Crystal; Space group; Method; Remark; Result
AlRe3O12; R3m; r2SCANh; -; unit-cell volume (hexagonal axes, 48 atoms) 816.5 Å³
AuAg3; Pmm2; EAM (force field); -; unit-cell volume (4 atoms) 67.83 Å³
chalcopyrite AgGaSe2; -; r2SCAN; -; unit-cell volume (16 atoms) 398.1 Å³
TlLa15In15RhO48; P1; HSE06; -; "unit-cell volume 1107 Å³; number of atoms in the cell 80"
Cs2Au2HfSe4; C222; SCAN; -; "unit-cell volume 545.0 Å³; number of atoms in the cell 18"
Li4CdZnS4; P-42m; r2SCANh; -; "unit-cell volume (10 atoms) 180.9 Å³; volume per atom 18.09 Å³"
CaV2O6; C2/m; r2SCAN+rVV10; -; unit-cell volume (Z = 2) 241.9 Å³
NbMo7; C2/m; r2SCAN; -; unit-cell volume (16 atoms) 255.7 Å³
Mg3RuNi2In3; P-62m; PBEsol; -; unit-cell volume (9 atoms) 151.6 Å³
CdZn2SeTe2; I-4m2; PBEsol; -; "unit-cell volume 334.5 Å³; number of atoms in the cell 12; volume per atom 27.87 Å³"
Nb6NiAu; Pm-3; HSE06; -; "unit-cell volume 135.1 Å³; number of formula units Z 1"
CsNaCl2; P4/mmm; PBEsol; -; "unit-cell volume (4 atoms) 137.0 Å³; volume per atom 34.25 Å³"
InGa3Al2P6; Pmm2; GFN1-xTB (tight binding); -; "unit-cell volume (12 atoms) 270.6 Å³; volume per atom 22.55 Å³"
ZnCu2SnO5; P3m1; rev-vdW-DF2; -; unit-cell volume (Z = 1) 113.2 Å³
orthorhombic BaF2; -; PBEsol; doubtful; "unit-cell volume (12 atoms) 209.4 Å³; volume per atom 17.45 Å³"
Rb3YF7; Cm; r2SCAN; -; "unit-cell volume 438.5 Å³; number of atoms in the cell 22"
Mg2OsSi; P63/mmc; r2SCAN; -; unit-cell volume (Z = 2) 134.6 Å³
CrBr2; P-1; rev-vdW-DF2; -; "unit-cell volume 78.42 Å³; number of formula units Z 1"
Rb2NpO2F4; C2/m; r2SCAN; -; "unit-cell volume 321.5 Å³; number of formula units Z 2; volume per atom 17.86 Å³"
SrGa2S4; Fddd; B3LYP; -; "unit-cell volume 5609 Å³; number of formula units Z 32"
As2Se2S; C2/m; rev-vdW-DF2; -; "unit-cell volume 461.8 Å³; number of atoms in the cell 20"
Zr2CuAs2; P6_3/mmc; r2SCAN; -; "unit-cell volume 179.8 Å³; number of atoms in the cell 10"
NiPdPt6; P4/mmm; r2SCAN; -; "unit-cell volume 118.0 Å³; number of formula units Z 1; volume per atom 14.75 Å³"
Ge2SiAs3; C2/m; r2SCAN+rVV10; -; "unit-cell volume (24 atoms) 561.6 Å³; volume per atom 23.40 Å³"
Sr2Cu3Si5; Ibam; r2SCAN; -; unit-cell volume (40 atoms) 696.4 Å³
V2Cr3MoMn6; I4mm; PBEsol; -; "unit-cell volume 272.4 Å³; number of atoms in the cell 24"
Li4ZrO4; Cmcm; r2SCAN; -; "unit-cell volume 380.5 Å³; number of atoms in the cell 36"
ReZn; P6_3/mmc; r2SCAN; -; "unit-cell volume (8 atoms) 121.0 Å³; volume per atom 15.12 Å³"
Cr4CN3; Cmmm; SevenNet-0 (machine-learned potential); doubtful: it relaxed to a cell whose proportions differ from the given one's by over 8%; "unit-cell volume (16 atoms) 139.1 Å³; volume per atom 8.695 Å³"
ZnRuGa; Cmcm; r2SCAN+SOC; -; unit-cell volume (Z = 4) 166.0 Å³
Pb2HgTe3; Immm; PET-OMat-S (machine-learned potential); -; unit-cell volume (12 atoms) 399.3 Å³
NiAgCu2Al6; P3m1; EAM (force field); -; unit-cell volume (10 atoms) 165.6 Å³